tetragonal Mo₃V₅ [P4/mmm, tetragonal] | HSE06 hybrid DFT | lowest optical phonon at the zone centre (negative if imaginary) -88.93 cm⁻¹